| crystal | symmetry | functional | result |
|---|---|---|---|
| Ti-Co-Bi compound Ti4CoBi2 | I4/mcm | GGA-PBE | volume of the unit cell 546.8 Å³; number of atoms in the cell 28; volume per atom 19.53 Å³ |
| CaIrO4 | C2/c | optPBE-vdW | cell volume V 344.4 Å³; number of atoms in the cell 24; volume per atom 14.35 Å³ |
| Ca2Bi2Se5 | P-3m1 | HSE06+D3 | cell volume V (Z = 1) 237.1 Å³ |
| aluminum gallium phosphide AlGaP2 | P-4m2 | GFN1-xTB (tight binding) | unit cell volume 87.69 Å³; number of formula units Z 1 |
| cadmium mercury zinc telluride CdHgZn2Te4 | Cm | PET-OMat-S (machine-learned potential) | cell volume 527.4 Å³; number of atoms in the cell 16; volume per atom 32.96 Å³ |
| germanium telluride | Pmn21 | optB86b-vdW | volume of the conventional unit cell 327.0 Å³; number of atoms in the cell 12 |
| titanium vanadium oxide TiV2O6 | P42/mnm | r2SCAN+U | unit-cell volume (18 atoms) 180.5 Å³ |
| BaSrWMoO8 | I-4 | vdW-DF-cx+U | unit-cell volume (24 atoms) 372.8 Å³ |
| PdGeSe4 | P2/m | optPBE-vdW | volume of the unit cell 143.1 Å³; number of atoms in the cell 6 |
| LiH2N | P42/ncm | PBE+D3 | cell volume (Z = 4) 111.0 Å³ |
| LiGdZn6Ni8(CN)32 | P222 | r²SCAN | unit cell volume 1283 Å³; number of atoms in the cell 80 |
| nickel cobalt sulfide NiCoS4 | P2/m | r²SCAN | unit-cell volume (6 atoms) 90.18 Å³ |
| MnPtO4 | P21212 | r2SCAN+U | unit-cell volume (12 atoms) 120.0 Å³; volume per atom 10.00 Å³ |
| molybdenum ruthenium phosphide Mo3Ru3P2 | Pm | PET-OMat-S (machine-learned potential) | volume of the unit cell (Z = 1) 115.7 Å³ |
| platinum silver hydride PtAgH | P63mc | r²SCAN | unit cell volume 73.38 Å³; number of formula units Z 2 |
| lithium lutetium sulfide LiLu5S8 | C2/m | r²SCAN | unit cell volume (Z = 2) 634.8 Å³ |
| bismuth indium sulfide Bi3InS6 | P21/m | r2SCAN+rVV10 | unit-cell volume (20 atoms) 491.4 Å³ |
| Mo-Pt compound MoPt3 | R-3m | HSE | volume of the unit cell (hexagonal axes, 12 atoms) 181.1 Å³ |
| thulium ruthenium boride Tm2RuB6 | Pbam | r²SCAN | unit cell volume 371.5 Å³; number of formula units Z 4; volume per atom 10.32 Å³ |
| L12 Cu3Ag | - | OFR2 | unit cell volume 50.91 Å³; number of formula units Z 1 |
| ScRh3H4 | P-43m | r²SCAN | conventional cell volume (Z = 1) 74.08 Å³; volume per atom 9.260 Å³ |
| magnesium hafnium oxide Mg2HfO4 | C2/m | MACE-MPA-0 (machine-learned potential) | unit cell volume (Z = 2) 184.3 Å³ |
| Mn-Ag compound Mn3Ag5 | P2/m | MACE-MPA-0 (machine-learned potential) | unit cell volume (Z = 1) 136.1 Å³ |
| Ga4Se3S | P3m1 | PBE+D3(BJ) | unit cell volume 379.1 Å³; number of atoms in the cell 16 |
| scandium oxybromide | Pmmn | r2SCAN+rVV10 | unit cell volume (Z = 2) 120.8 Å³ |
| KLi2Bi | Pmmn | PET-OMAD-S+D3(BJ) (machine-learned potential) | volume of the conventional unit cell (8 atoms) 204.6 Å³ |
| cesium thallium tantalum sulfide CsTl2TaS4 | P-42c | r²SCAN | unit-cell volume (16 atoms) 507.0 Å³ |
| double perovskite La2ZnPtO6 | - | GGA-PBE | unit cell volume 260.0 Å³; number of atoms in the cell 20 |
| Zr2Fe3W | R-3m | HSE | unit cell volume (hexagonal axes) 296.2 Å³; number of atoms in the cell 18 |
| hcp palladium | P63/mmc | PET-OMat-S (machine-learned potential) | unit cell volume (2 atoms) 30.77 Å³; volume per atom 15.38 Å³ |
| titanium tantalum germanide Ti4TaGe3 | I4/mcm | r²SCAN | volume of the conventional unit cell (Z = 4) 516.2 Å³ |
| strontium gold phosphide Sr2AuP | Fm-3m | GGA-PBEsol | volume of the unit cell (Z = 4) 406.8 Å³ |